Simulation summary

When Mg2La3Ga [Cmmm] is calculated with SG4, the formation energy is -0.3 eV/atom.
We ran r2SCAN+rVV10 on Ba2CaAl2P4 [C2/m] (evaluated at temperature T = 300 K) and found that its lattice thermal conductivity within one 100 nm grain (a) is 2.2 W/(m K), its lattice thermal conductivity within one 100 nm grain (b) is 4.1 W/(m K) and its lattice thermal conductivity within one 100 nm grain (c) is 1.5 W/(m K).
We ran r²SCAN on Pd2Sc2O7 [Fd-3m] and found that its nearest neighbours (Pd–O) is 1.98 Å and its nearest neighbours (Sc–O) is 2.12 Å.
We ran GGA-PBEsol on LiTaO2 [P6_3/mmc] and found that its bulk modulus is 173 GPa.
When LaSm3O6 [Cm] is calculated with HSE (remark: 4f levels left out), the computed band gap is 5.2 eV.
When BaAu2SnSeS3 [P1] is calculated with r2SCAN and r2SCAN+rVV10 (remark: signs depend on the cell's orientation), the ions' part of the Pockels coefficient (r22) is 1.68 pm/V, the ions' part of the Pockels coefficient (r13) is -1.68 pm/V, the ions' part of the Pockels coefficient (r11) is 1.58 pm/V, the ions' part of the Pockels coefficient (r43) is -1.33 pm/V, the ions' part of the Pockels coefficient (r23) is 1.40 pm/V and the ions' part of the Pockels coefficient (r32) is -0.95 pm/V.
When holes in the valence band of 1T-titanium diselenide [P-3m1] is calculated with HSE06 with spin–orbit coupling, the highest power factor over relaxation time (300 K) is 2.4 ×10¹⁰ W/(m K² s), the highest power factor over relaxation time (600 K) is 8.3 ×10¹⁰ W/(m K² s) and the highest power factor over relaxation time (900 K) is 17 ×10¹⁰ W/(m K² s).
We ran r2SCAN with spin–orbit coupling on holes in anorthite (CaAl2Si2O8) [P-1] (remark: The holes are so heavy that they may hop rather than move in bands, which the calculation assumes) and found that its Seebeck coefficient at 900 K (doping 1e+18 per cm³) is 834 μV/K, its Seebeck coefficient at 900 K (doping 1e+19 per cm³) is 636 μV/K, its Seebeck coefficient at 900 K (doping 1e+20 per cm³) is 437 μV/K and its Seebeck coefficient at 900 K (doping 1e+21 per cm³) is 239 μV/K.